Calculated properties

## Ta$_2$WMo$_6$ (C2/m, monoclinic), +2% uniaxial strain parallel to [001]
DFT (r2SCAN) results
lattice parameter a: 13.07 Å
b-axis lattice constant: 4.465 Å
unit-cell parameter c: 5.385 Å
crystal density: 12.74 g/cm³
mean nearest-neighbour distance: 2.728 Å
min. Mo–1NN distance: 2.722 Å

## C$_{12}$H$_{15}$N$_5$O$_3$ (P$\bar{1}$, triclinic)
r2SCAN+rVV10 results
splitting of the top two valence bands: 0.12 eV

## CuNiO$_3$ (Cmmm, orthorhombic)
DFT (r2SCAN) results
heat of formation: -0.83 eV atom⁻¹

## monolayer MoSe$_2$ in contact with Mg(0001)
r2SCAN+rVV10 results
work of adhesion W$_{adh}$ for rigid separation: 0.433 J/m^2
interfacial spacing: 2.817 Å
WF of the contact: 3.960 eV
vacuum level shift on adding the 2D layer: 0.453 eV